Computed values

## ordered Hf0.5Zr1.5Sb [P1]
r2SCAN meta-GGA results
density: 8.560 g/cm³
mean distance to the nearest neighbour: 2.923 Å
lattice constant a: 5.847 Å
lattice constant b: 5.847 Å
lattice constant c: 8.418 Å
mean distance from Zr to its 5 nearest neighbours: 2.955 Å

## aluminum titanium oxide (Al2Ti3O5) [P-1]
r2SCAN+U results
density: 4.42 g/cm³
energy above competing phases: 122 meV/atom

## silver gallium chloride (AgGaCl4) [P-42c]
r2SCAN+rVV10 results
density: 3.21 g/cm³
energy above competing phases: 25 meV/atom
cohesive energy: 3.06 eV/atom

## plutonium germanide (PuGe3) [Pm-3m]
r2SCAN meta-GGA results
density: 9.94 g/cm³
experiment: density = 10.07 g/cm³ (AuCu3 type, X-ray)

## ordered TiGe0.5Si1.5 [C2]
r2SCAN meta-GGA results
density: 4.85 g/cm³
energy above competing phases: 67 meV/atom
cohesive energy: 5.01 eV/atom
states at Fermi level: 0.36 per eV per atom

## Cu0.44Zr0.44Al0.08Co0.02Hf0.02 metallic glass
r2SCAN meta-GGA results
remark: a learned potential made the glass
density: 7.25 g/cm³

## a-As0.4Sb0.12S0.48
a learned potential results
density: 3.567 g/cm³
number density: 35.825 atoms/nm³
mean coordination: 2.536

## a-Zr0.8N0.2
r2SCAN meta-GGA results
remark: a learned potential made the glass
density: 6.43 g/cm³

## magnesium beryllium oxide (Mg2BeO3) [P61]
r2SCAN meta-GGA results
density: 3.01 g/cm³
energy above competing phases: 127 meV/atom
cohesive energy: 5.47 eV/atom

## yttrium tungsten oxide (Y2W2O9) [P21/c]
r2SCAN meta-GGA results
density: 7.27 g/cm³
energy above competing phases: 14 meV/atom
cohesive energy: 6.84 eV/atom

## a-Ti0.61Hf0.39O2
r2SCAN+rVV10 results
remark: a learned potential made the glass
density: 6.25 g/cm³

## molybdenum manganese carbide (MoMn3C) [P4/mmm]
r2SCAN meta-GGA results
density: 6.91 g/cm³
energy above competing phases: 31 meV/atom
cohesive energy: 4.63 eV/atom
states at Fermi level: 0.40 per eV per atom

## copper aluminum tantalum nitride (CuAl2TaN4) [P-3m1]
r2SCAN meta-GGA results
density: 6.47 g/cm³
energy above competing phases: 102 meV/atom
cohesive energy: 5.91 eV/atom

## a-AlZrOxNy (Al:Zr = 58:42, O:N = 53:47)
r2SCAN+rVV10 results
remark: a learned potential made the glass
density: 4.34 g/cm³

## lithium molybdenum oxide (Li3MoO5) [R-3m]
r2SCAN+rVV10 results
density: 3.13 g/cm³
energy above competing phases: 114 meV/atom
cohesive energy: 4.86 eV/atom

## In3Mo8O8 [P63/m]
r2SCAN meta-GGA results
density: 7.68 g/cm³
cohesive energy: 5.23 eV/atom
states at Fermi level: 0.245 per eV per atom